When Cu2AgZn2 (C2/m) is calculated with DFT (r2SCAN), the E_hull is 61 meV atom⁻¹, the cohesive energy per atom is 2.75 eV per atom, the density of states at the Fermi energy is 0.24 per eV per atom, the band-structure Sommerfeld coefficient γ_band is 2.85 mJ/(mol K²) and the density ρ is 8.99 g/cc.

When K8CaSe6 (No. 121) is calculated with r²SCAN+rVV10, the E_hull is 26 meV atom⁻¹, the cohesive energy per atom is 3.09 eV per atom, the density of states at the Fermi energy is 0.28 per eV per atom, the band-structure Sommerfeld coefficient γ_band is 9.9 mJ/(mol K²) and the density ρ is 3.07 g/cc.

We ran DFT (r2SCAN) on La4PdSn8 (Pmm2) and found that its E_hull is 20 meV atom⁻¹, its cohesive energy per atom is 4.28 eV per atom, its density of states at the Fermi energy is 0.37 per eV per atom, its band-structure Sommerfeld coefficient γ_band is 11.4 mJ/(mol K²), its density ρ is 7.17 g/cc and its formation enthalpy with spin-orbit coupling is -0.754 eV per atom.

When TaZnGa2 (No. 123) is calculated with DFT (r2SCAN), the E_hull is 116 meV atom⁻¹, the cohesive energy per atom is 3.87 eV per atom, the density of states at the Fermi energy is 0.42 per eV per atom, the band-structure Sommerfeld coefficient γ_band is 3.96 mJ/(mol K²), the density ρ is 10.48 g/cc and the formation enthalpy with spin-orbit coupling is -0.089 eV per atom.

When Sc4CoNi2Zn (No. 166) is calculated with DFT (r2SCAN), the E_hull is 25 meV atom⁻¹, the cohesive energy per atom is 4.35 eV per atom, the density of states at the Fermi energy is 0.55 per eV per atom, the band-structure Sommerfeld coefficient γ_band is 10.40 mJ/(mol K²) and the density ρ is 5.35 g/cc.

When cerium monoxide (CeO) (No. 225) is calculated with DFT (r2SCAN), the E_hull is 0.0 meV atom⁻¹, the cohesive energy per atom is 6.49 eV per atom, the density of states at the Fermi energy is 0.67 per eV per atom, the band-structure Sommerfeld coefficient γ_band is 3.18 mJ/(mol K²) and the density ρ is 8.23 g/cc. In experiments on CeO (Fm-3m), the density is 7.9 g/cm³.

When Ag2Au3Zn7 (No. 10) is calculated with DFT (r2SCAN), the E_hull is 90 meV atom⁻¹, the cohesive energy per atom is 2.27 eV per atom, the density of states at the Fermi energy is 0.22 per eV per atom, the band-structure Sommerfeld coefficient γ_band is 6.1 mJ/(mol K²), the density ρ is 10.85 g/cc and the formation enthalpy with spin-orbit coupling is -0.084 eV per atom.

When Sc2CoAs2 (No. 194) is calculated with DFT (r2SCAN), the E_hull is 145 meV atom⁻¹, the cohesive energy per atom is 4.83 eV per atom, the density of states at the Fermi energy is 0.18 per eV per atom, the band-structure Sommerfeld coefficient γ_band is 2.10 mJ/(mol K²) and the density ρ is 5.66 g/cc.

We ran DFT (r2SCAN) on Ca2PdAs2 (C2/m) and found that its E_hull is 53 meV atom⁻¹, its cohesive energy per atom is 3.90 eV per atom, its density of states at the Fermi energy is 0.21 per eV per atom, its band-structure Sommerfeld coefficient γ_band is 2.50 mJ/(mol K²) and its density ρ is 5.00 g/cc.

We ran DFT (r2SCAN) on La8Al3Ge9 (No. 12) and found that its E_hull is 72 meV atom⁻¹, its cohesive energy per atom is 4.65 eV per atom, its density of states at the Fermi energy is 0.41 per eV per atom, its band-structure Sommerfeld coefficient γ_band is 19.4 mJ/(mol K²) and its density ρ is 6.19 g/cc.

We ran DFT (r2SCAN) on MoPdP2 (No. 194) and found that its E_hull is 76 meV atom⁻¹, its cohesive energy per atom is 4.65 eV per atom, its density of states at the Fermi energy is 0.24 per eV per atom, its band-structure Sommerfeld coefficient γ_band is 2.32 mJ/(mol K²) and its density ρ is 7.28 g/cc.

We ran DFT (r2SCAN) on VW7 (No. 123) and found that its E_hull is 0.0 meV atom⁻¹, its cohesive energy per atom is 7.61 eV per atom, its density of states at the Fermi energy is 0.36 per eV per atom, its band-structure Sommerfeld coefficient γ_band is 6.72 mJ/(mol K²), its density ρ is 17.82 g/cc and its formation enthalpy with spin-orbit coupling is -0.050 eV per atom.

We ran DFT (r2SCAN) on Hf2Ti3Rh (No. 166) and found that its E_hull is 0.0 meV atom⁻¹, its cohesive energy per atom is 5.72 eV per atom, its density of states at the Fermi energy is 1.31 per eV per atom, its band-structure Sommerfeld coefficient γ_band is 18.48 mJ/(mol K²), its density ρ is 9.30 g/cc and its formation enthalpy with spin-orbit coupling is -0.356 eV per atom.

When melilite-type Eu2P3N7 is calculated with DFT (r2SCAN), the E_hull is 0.0 meV atom⁻¹, the cohesive energy per atom is 5.04 eV per atom, the density of states at the Fermi energy is 0.14 per eV per atom, the band-structure Sommerfeld coefficient γ_band is 4.1 mJ/(mol K²) and the density ρ is 5.80 g/cc.

When Ni5Rh6Ir (No. 65) is calculated with DFT (r2SCAN), the E_hull is 43 meV atom⁻¹, the cohesive energy per atom is 5.22 eV per atom, the density of states at the Fermi energy is 1.11 per eV per atom, the band-structure Sommerfeld coefficient γ_band is 31.4 mJ/(mol K²), the density ρ is 12.05 g/cc and the formation enthalpy with spin-orbit coupling is 0.031 eV per atom.

When CaIrIn3 (No. 62) is calculated with DFT (r2SCAN), the E_hull is 35 meV atom⁻¹, the cohesive energy per atom is 3.75 eV per atom, the density of states at the Fermi energy is 0.49 per eV per atom, the band-structure Sommerfeld coefficient γ_band is 5.75 mJ/(mol K²), the density ρ is 8.14 g/cc and the formation enthalpy with spin-orbit coupling is -0.464 eV per atom.

We ran DFT (r2SCAN) on LiBa4Tl3 (No. 166) and found that its E_hull is 18 meV atom⁻¹, its cohesive energy per atom is 2.41 eV per atom, its density of states at the Fermi energy is 0.60 per eV per atom, its band-structure Sommerfeld coefficient γ_band is 11.28 mJ/(mol K²), its density ρ is 6.13 g/cc and its formation enthalpy with spin-orbit coupling is -0.451 eV per atom.

We ran DFT (r2SCAN) on ScNi2Zn (No. 225) and found that its E_hull is 48 meV atom⁻¹, its cohesive energy per atom is 4.10 eV per atom, its density of states at the Fermi energy is 0.69 per eV per atom, its band-structure Sommerfeld coefficient γ_band is 6.48 mJ/(mol K²) and its density ρ is 7.08 g/cc.

When GdIrGe (No. 62) is calculated with DFT (r2SCAN), the E_hull is 0.0 meV atom⁻¹, the cohesive energy per atom is 5.95 eV per atom, the density of states at the Fermi energy is 0.39 per eV per atom, the band-structure Sommerfeld coefficient γ_band is 2.76 mJ/(mol K²), the density ρ is 12.27 g/cc and the formation enthalpy with spin-orbit coupling is -0.938 eV per atom.

We ran r²SCAN+rVV10 on UAsTe (P4/nmm) and found that its E_hull is 9 meV atom⁻¹, its cohesive energy per atom is 4.84 eV per atom, its density of states at the Fermi energy is 0.77 per eV per atom, its band-structure Sommerfeld coefficient γ_band is 5.43 mJ/(mol K²), its density ρ is 9.46 g/cc and its formation enthalpy with spin-orbit coupling is -0.975 eV per atom. Measurements on UAsTe (UGeTe type, I4/mmm) find a density of 9.836 g/cm³ (X-ray diffraction).

When Zr4Rh3Cu (Pmmm) is calculated with DFT (r2SCAN), the E_hull is 60 meV atom⁻¹, the cohesive energy per atom is 6.01 eV per atom, the density of states at the Fermi energy is 0.74 per eV per atom, the band-structure Sommerfeld coefficient γ_band is 14.00 mJ/(mol K²) and the density ρ is 8.71 g/cc.

We ran r²SCAN+rVV10 on K3RaI4 (P63/mmc) and found that its E_hull is 22 meV atom⁻¹, its cohesive energy per atom is 2.92 eV per atom, its density of states at the Fermi energy is 0.03 per eV per atom, its band-structure Sommerfeld coefficient γ_band is 0.56 mJ/(mol K²), its density ρ is 4.00 g/cc and its formation enthalpy with spin-orbit coupling is -1.620 eV per atom.

When Y4RuAg (No. 216) is calculated with DFT (r2SCAN), the E_hull is 30 meV atom⁻¹, the cohesive energy per atom is 4.55 eV per atom, the density of states at the Fermi energy is 1.26 per eV per atom, the band-structure Sommerfeld coefficient γ_band is 17.76 mJ/(mol K²) and the density ρ is 6.09 g/cc.

When HfTiSi2 (No. 26) is calculated with DFT (r2SCAN), the E_hull is 29 meV atom⁻¹, the cohesive energy per atom is 5.90 eV per atom, the density of states at the Fermi energy is 0.22 per eV per atom, the band-structure Sommerfeld coefficient γ_band is 2.12 mJ/(mol K²), the density ρ is 7.37 g/cc and the formation enthalpy with spin-orbit coupling is -0.802 eV per atom.